First-principles data

r2SCAN run on Zr2Nb (#129) finished: permittivity at 633 nm (ε1) = -7.4, permittivity at 633 nm (ε2) = 17
r2SCAN run on Li3Pa3ZrSe8 (#166) finished: calculated band gap = 0.0 eV
r2SCAN+rVV10 shifted to the HSE06 gap run on Ba2SnTe2S2 (#11) finished: calculated onset above band gap = 0.76 eV, onset of direct absorption at 10 per μm = 2.50 eV, direct absorption at 589 nm = 0.88 per μm, efficiency of an ideal solar cell 0.5 μm thick by direct absorption = 15.6 %
r2SCAN+rVV10 shifted to the HSE06 gap run on BaAg2SiTe2S2 (#5) finished: calculated onset above band gap = 1.24 eV, onset of direct absorption at 10 per μm = 2.99 eV, direct absorption at 589 nm = 0.45 per μm, efficiency of an ideal solar cell 0.5 μm thick by direct absorption = 10.6 %
HSE06+SOC run on Be2TeSe (#122), p-type transport finished: highest power factor over relaxation time (300 K) = 6.4 ×10¹⁰ W/(m K² s), highest power factor over relaxation time (600 K) = 20 ×10¹⁰ W/(m K² s), highest power factor over relaxation time (900 K) = 40 ×10¹⁰ W/(m K² s)
r2SCAN run on Cs3Cu2NbTe4I2 (I-42m) finished: energy of formation = -0.9 eV per atom
r2SCAN+rVV10 run on PbVO3Cl (Pnma), (101) surface, ending in Cl over Pb, Cl, O and Pb finished: surface energy = 0.5 J/m²
r2SCAN, against HSE06's band edges run on CuHg2AlS4 (#82), H_{i} finished: formation energy of interstitial H⁺ at the valence-band top = 0.37 eV
r2SCAN+SOC run on Mg2Al3MoS8 (R-3m) finished: magnetic anisotropy constant = -0.14 MJ/m³, magnetic anisotropy energy = -0.24 meV per magnetic atom
r2SCAN run on MgRu6P4 (#187) finished: bulk modulus = 246 GPa
HSE06 run on BaLa4Si3O13 (#147) finished: calculated least direct gap = 6.53 eV
r2SCAN+rVV10 run on C5FeO5 (#15), -2% (001) biaxial strain finished: mean electron mass = 3.87 electron masses